## trigonal HfZr3Se8 in No. 164
optB88-vdW results
volume of the conventional unit cell: 309.8 Å³
number of atoms in the cell: 12

## tetragonal SrPd2GeP in No. 107
DFT (r2SCAN) results
volume of the conventional unit cell: 187.4 Å³
number of formula units Z: 2

## orthorhombic Cs3Ni2F7 in No. 65
r2SCAN+U results
volume of the conventional unit cell (Z = 2): 432.7 Å³

## Rb2CdI4 in I4/mmm
PBE+D3(BJ) results
volume of the conventional unit cell (Z = 2): 630.0 Å³

## orthorhombic Ba4SeSTe2 in No. 25
DFT-PBEsol results
volume of the conventional unit cell: 301.6 Å³
number of formula units Z: 1

## tetragonal Hf3Ge2 in No. 127
rev-vdW-DF2 results
volume of the conventional unit cell: 186.2 Å³
number of atoms in the cell: 10

## tetragonal Mg3AgGa2 in No. 123
DFT (r2SCAN) results
volume of the conventional unit cell: 110.7 Å³
number of formula units Z: 1
volume per atom: 18.45 Å³

## tetragonal LiZnGaN2 in No. 115
hybrid DFT (HSE06) results
volume of the conventional unit cell: 51.40 Å³
number of atoms in the cell: 5

## BaSr8Ca18O27 in R-3m
DFT (r2SCAN) results
volume of the conventional unit cell (hexagonal axes, 162 atoms): 2432 Å³
volume per atom: 15.01 Å³

## monoclinic Rb2LaInO4 in No. 10
DFT (r2SCAN) results
volume of the conventional unit cell: 141.2 Å³
number of atoms in the cell: 8

## InGaSb2 in Cm
HISS results
volume of the conventional unit cell: 750.1 Å³
number of atoms in the cell: 24

## monoclinic Na3CaFe2(PO4)3 in No. 15
r2SCAN+U results
volume of the conventional unit cell (84 atoms): 971.9 Å³

## rhombohedral PbHgF6 in No. 148
r2SCAN+rVV10 results
volume of the conventional unit cell (hexagonal axes, 24 atoms): 366.5 Å³

## rhombohedral NbAl in No. 166
PET-MAD-S 1.6 (machine-learned potential) results
volume of the conventional unit cell (hexagonal axes, Z = 3): 101.9 Å³
volume per atom: 16.99 Å³

## hexagonal Hf5CuSb3 in No. 193
DFT (r2SCAN) results
volume of the conventional unit cell: 360.9 Å³
number of atoms in the cell: 18

## cubic barium chloride (BaCl2) in No. 225
r2SCAN+U results
volume of the conventional unit cell (Z = 12): 1151 Å³

## tetragonal Ca3W2N6 in No. 139
DFT-PBEsol results
volume of the conventional unit cell (22 atoms): 292.8 Å³

## GaBP2 in P-4m2
PET-MAD-S 1.6 (machine-learned potential) results
volume of the conventional unit cell (Z = 1): 62.35 Å³

## hexagonal CoNiPt2 in No. 187
DFT (r2SCAN) results
volume of the conventional unit cell: 106.9 Å³
number of formula units Z: 2

## hexagonal Li6AsP in No. 187
DFT (LDA) results
volume of the conventional unit cell: 116.1 Å³
number of atoms in the cell: 8

## orthorhombic WMo2ReSe8 in No. 25
DFT (LDA) results
volume of the conventional unit cell: 232.7 Å³
number of atoms in the cell: 12
volume per atom: 19.39 Å³

## B14As3P11 in P3m1
r2SCAN+rVV10 results
volume of the conventional unit cell: 337.4 Å³
number of atoms in the cell: 28
volume per atom: 12.05 Å³

## Heusler LaCu2In
DFT (r2SCAN) results
volume of the conventional unit cell: 321.6 Å³
number of formula units Z: 4
volume per atom: 20.10 Å³

## orthorhombic SrHgO2 in No. 58
DFT (r2SCAN) results
volume of the conventional unit cell: 142.2 Å³
number of formula units Z: 2

## orthorhombic Na2CdSiO4 in No. 20
MACE-MPA-0 (machine-learned potential) results
volume of the conventional unit cell: 473.6 Å³
number of formula units Z: 4
volume per atom: 14.80 Å³

## trigonal YAlSiSe in No. 156
hybrid DFT (HSE06) results
volume of the conventional unit cell: 95.36 Å³
number of atoms in the cell: 4

## trigonal HgGeN2 in No. 156
DFT-PBEsol results
volume of the conventional unit cell (Z = 1): 54.91 Å³

## rhombohedral CoFe3O6 in No. 146
r2SCAN+rVV10 results
volume of the conventional unit cell (hexagonal axes, 30 atoms): 286.2 Å³

## triclinic Cu4In3AlSe8 in No. 1
DFT (r2SCAN) results
volume of the conventional unit cell (16 atoms): 380.6 Å³

## cubic Zr3SnH in No. 221
MACE-MPA-0 (machine-learned potential) results
volume of the conventional unit cell (5 atoms): 89.26 Å³
volume per atom: 17.85 Å³

## triclinic Mo2O2ICl7 in No. 1
rev-vdW-DF2 results
volume of the conventional unit cell (12 atoms): 288.6 Å³

## orthorhombic Ni2AlGe3 in No. 20
hybrid DFT (HSE06) results
volume of the conventional unit cell (24 atoms): 341.4 Å³
volume per atom: 14.23 Å³